DFT results

HSE06 gives orthorhombic silver bismuth oxide (Ag<sub>4</sub>Bi<sub>2</sub>O<sub>5</sub>) (Pnna) (species: Cu) a negative of the reaction energy with solid Cu of 1.4 eV per Cu atom and a first-stage gravimetric Cu uptake capacity of 6.8 %.